Task: estimate the DFT (r2SCAN) result for Ni₆CoMn in Fm3̄m, no. 225.
Answer: magnetic moment per atom 1.23 μB per atom